DFT-r2SCAN gives Sc2TcO5 (C2/m) a conventional cell volume of 366.7 Å³ and a number of atoms in the cell of 32.
RPBE predicts that BaVO2S (P4/mmm) (remark: doubtful) has a cell volume V of 81.53 Å³, a number of formula units Z of 1 and a volume per atom of 16.31 Å³.
PET-OMAD-S (machine-learned potential) predicts that SrCa2Ga4 (Immm) has a unit cell volume (14 atoms) of 353.4 Å³.
PET-OMat-S (machine-learned potential) gives W2NiB2 (Immm) a unit-cell volume (Z = 2) of 104.4 Å³ and a volume per atom of 10.44 Å³.
SevenNet-l3i5 (machine-learned potential) gives TiGeO4 (P-421m) a unit cell volume (12 atoms) of 122.7 Å³ and a volume per atom of 10.23 Å³.
DFT-r2SCAN gives hexagonal Laves phase ZrAl2 a cell volume V (Z = 4) of 211.0 Å³.
rev-vdW-DF2 gives AgInTe2 (R3m) a unit cell volume (hexagonal axes) of 332.2 Å³ and a number of atoms in the cell of 12.
PET-OMat-S (machine-learned potential) predicts that Y4Zr3TaAs4 (C2/m) has a unit-cell volume of 523.5 Å³ and a number of atoms in the cell of 24.
PET-OMat-S (machine-learned potential) gives TiVO4 (Pc) a unit-cell volume of 126.6 Å³ and a number of atoms in the cell of 12.
PBE+D3(BJ) gives GeC (R-3m) a volume of the conventional unit cell (hexagonal axes, Z = 6) of 150.4 Å³ and a volume per atom of 12.54 Å³.
DFT-r2SCAN gives CsBe2BO3F2 (R32) a conventional cell volume (hexagonal axes) of 367.7 Å³ and a number of atoms in the cell of 27.
PET-OMat-S (machine-learned potential) predicts that Pb2SeTe (R-3m) has a cell volume V (hexagonal axes) of 391.5 Å³, a number of formula units Z of 3 and a volume per atom of 32.62 Å³.
DFT-PBEsol predicts that CdHg3O4 (Pm-3m) has a unit cell volume of 110.7 Å³ and a number of formula units Z of 1.
DFT-r2SCAN gives Co3Rh (Pm-3m) a unit-cell volume (Z = 1) of 47.56 Å³.
DFT-PBEsol gives MgS (F-43m) a volume of the conventional unit cell of 180.3 Å³ and a number of atoms in the cell of 8.
DFT-r2SCAN predicts that Ba2LaYPd4 (Pm) has a unit cell volume (8 atoms) of 217.8 Å³.